Within r2SCAN+U, HgNiF2 (mercury nickel fluoride) in Fdd2 is found to have a largest sphere-integrated spin magnetic moment of 1.69 μB, an average spin splitting in the highest 1 eV of occupied states of 0.065 eV, an average spin splitting within 1 eV above the conduction band minimum of 0.077 eV and an altermagnetic stabilisation energy, min E_other − min E_AM of 0.6 meV per magnetic atom.

Within DFT (r2SCAN), NbCrFe intermetallic in Imma is found to have a largest sphere-integrated spin magnetic moment of 2.34 μB and an altermagnetic stabilisation energy, min E_other − min E_AM of -110 meV per magnetic atom.

ZnCoAl4O8 (zinc cobalt aluminum oxide) in F-43m was studied in r2SCAN+U, where its largest sphere-integrated spin magnetic moment equals 2.49 μB.

Within r2SCAN+U, K1 Ni1 O4 P1 in R-3 is found to have a largest sphere-integrated spin magnetic moment of 1.72 μB.

Mg2FeO3 (magnesium iron oxide) in P-1 was studied in r2SCAN+U, where its largest sphere-integrated spin magnetic moment equals 3.45 μB.

K3ZnNi2F9 in P4/mmm was studied in r2SCAN+U, where its largest sphere-integrated spin magnetic moment equals 1.74 μB.

La2Fe2Si2N in C2/m was studied in DFT (r2SCAN), where its largest sphere-integrated spin magnetic moment equals 2.03 μB.

FeThBr6 (iron thorium bromide) in C2/c was studied in r2SCAN+U+rVV10, where its largest sphere-integrated spin magnetic moment equals 3.65 μB.

Within r2SCAN+U, Cs1 Fe1 O7 P2 in P21/c is found to have a largest sphere-integrated spin magnetic moment of 4.09 μB and an altermagnetic stabilisation energy, min E_other − min E_AM of -0.1 meV per magnetic atom.

Within r2SCAN+U, RbK2CoO4 (rubidium potassium cobalt oxide) in I-42m is found to have a largest sphere-integrated spin magnetic moment of 2.37 μB.

Within r2SCAN+rVV10, KCuUTe3 in Cmcm is found to have a largest sphere-integrated spin magnetic moment of 2.18 μB and an altermagnetic stabilisation energy, min E_other − min E_AM of -9.7 meV per magnetic atom.

Within r2SCAN+U, LiTi2O4 (lithium titanium oxide) in C2/m is found to have a largest sphere-integrated spin magnetic moment of 0.49 μB.

CuMgPtO4 (copper magnesium platinum oxide) in Imma was studied in r2SCAN+U, where its largest sphere-integrated spin magnetic moment equals 0.69 μB and its altermagnetic stabilisation energy, min E_other − min E_AM equals -11 meV per magnetic atom.

Ba4ScRu3O12 (barium scandium ruthenium oxide) in R-3m was studied in DFT (r2SCAN), where its largest sphere-integrated spin magnetic moment equals 1.28 μB.

Within r2SCAN+rVV10, Gd1 N3 O9 in P21/c is found to have a largest sphere-integrated spin magnetic moment of 6.89 μB, an average spin splitting in the highest 1 eV of occupied states of 0.007 eV, an average spin splitting within 1 eV above the conduction band minimum of 0.007 eV and an altermagnetic stabilisation energy, min E_other − min E_AM of 0.0 meV per magnetic atom.

Within r2SCAN+rVV10, Na2NpI6 (sodium neptunium iodide) in R-3 is found to have a largest sphere-integrated spin magnetic moment of 3.16 μB.